r2SCAN+U run on monoclinic iron(III) hydrogen pyrophosphate (#14) finished: conventional cell volume = 497.2 Å³, number of formula units Z = 4
PBE run on cubic molybdenum dioxide (#225) finished: conventional cell volume (12 atoms) = 121.7 Å³
SCAN run on hexagonal TaMoN2 (#187) finished: conventional cell volume (4 atoms) = 41.57 Å³
r2SCAN run on tetragonal HfThBr8 (#119) finished: conventional cell volume = 606.4 Å³, number of atoms in the cell = 20